LaSi2P6 (Cmc21), (010) facet, outermost layer 3 P, subsurface LaP3, from the bulk band edges / DFT (r2SCAN) / surface electron affinity χ 4.00 eV
ordered WSe1.5Te0.5, S on the Se site (site 1 of 3) in a sheet, S doping level: 8.33% / HSE03 (remark: doubtful) / electron affinity χ 5.17 eV
SrScSn (P4/nmm), (100) surface, 9.5 Å film / hybrid DFT (HSE06) / surface electron affinity χ 2.88 eV
Rb2K2BeAs2, (11-20)-oriented slab, thickness ≈ 8 Å, indices referred to the ordered cell / HISS / electron affinity χ 2.18 eV
elpasolite Cs2NaBiF6 (Fm-3m), (100) facet, outermost layer half a plane of Cs2F2, subsurface NaBiF4, from the bulk band edges / hybrid DFT (HSE06) / surface electron affinity χ -0.37 eV
Mg4W2O9 (C2/c), (100) facet, outermost layer Mg2O, subsurface 2 O and W2O2, from the bulk band edges / hybrid DFT (HSE06) / surface electron affinity χ 1.57 eV
MgCdSi2As4 (I-4), (101) surface, ending in half a plane of As over Mg, from the bulk band edges / hybrid DFT (HSE06) / surface electron affinity χ 3.14 eV
Ba2Bi2S5 (C2/m), (110) facet, 9.7-Å-thick slab / SOGGA / surface electron affinity χ 2.43 eV
Na4AgI5 (R-3m), (11-20) facet, 6.7-Å-thick slab / r²SCAN-L / surface electron affinity χ 2.34 eV
Zr2N2Se (P63/mmc), (10-12) facet, outermost layer Zr, subsurface N, from the bulk band edges / hybrid DFT (HSE06) / surface electron affinity χ 3.10 eV
Y2S3 (Pnma), (001) facet, outermost layer Y, subsurface S, from the bulk band edges / DFT (r2SCAN) / surface electron affinity χ 3.66 eV
Ba2ZrS4 (I4/mmm), (110) surface, ending in half a plane of S over Ba2ZrS2, from the bulk band edges / r²SCAN+rVV10 / surface electron affinity χ 4.93 eV
ordered Mg0.5Zn0.5Se (R3m), (11-20) facet, outermost layer MgZnSe2, subsurface MgZnSe2, from the bulk band edges / r²SCAN+rVV10 / surface electron affinity χ 3.95 eV
CuCr2O4 (I41/amd), (110) surface, ending in half a plane of Cu over 2 O, from the bulk band edges / hybrid DFT (HSE06) / surface electron affinity χ 4.40 eV
β-Li2TiO3, (13-3) facet, outermost layer Li2TiO3, subsurface Li2TiO3, from the bulk band edges / DFT (r2SCAN) / surface electron affinity χ 2.84 eV
Cs4PbO4 (P21/c), (100) facet, outermost layer Cs, subsurface Cs and O, from the bulk band edges / r²SCAN+rVV10 / surface electron affinity χ 0.61 eV
rock-salt SrO (Fm-3m), (110) surface, ending in SrO over SrO, from the bulk band edges / hybrid DFT (HSE06) / surface electron affinity χ -0.24 eV [experiment: SrO (Fm-3m): surface electron affinity 1 eV]
Ba3Sb2O6 (P-1), (001) facet, outermost layer Ba, subsurface Sb, from the bulk band edges / DFT (r2SCAN) / surface electron affinity χ 0.74 eV
ordered W0.25Mo0.75S2 (P-6m2), (0001) facet, outermost layer S, subsurface Mo, S, S, Mo, S, S and W, from the bulk band edges / r²SCAN+rVV10 / surface electron affinity χ 4.43 eV
NaCd4P3 (R-3m), (11-20) surface, 8.6 Å film / sX-LDA / surface electron affinity χ 4.27 eV
Al2SeO6 (Pnnm), (100) facet, outermost layer 2 O, subsurface O, from the bulk band edges / hybrid DFT (HSE06) / surface electron affinity χ 4.56 eV
Sr2MgBiSb (Cmc21), (010) facet, outermost layer Sr, subsurface Sb, from the bulk band edges / hybrid DFT (HSE06) / surface electron affinity χ 2.02 eV
YAgS2 (P3m1), (11-20) facet, 4.0-Å-thick slab / hybrid DFT (HSE06) / surface electron affinity χ 2.96 eV
BaSi2-type SrGe2, (100) facet, outermost layer Sr, subsurface Ge, from the bulk band edges / DFT (r2SCAN) / surface electron affinity χ 2.24 eV